Computed values

NbMo3N4 in P-6m2 was studied in PET-OMat-S (machine-learned potential), where its unit-cell volume equals 164.9 Å³, its number of atoms in the cell equals 16 and its volume per atom equals 10.30 Å³.
Within DFT-r2SCAN, In3Sb2 in P-3m1 is found to have a unit cell volume (Z = 1) of 155.5 Å³.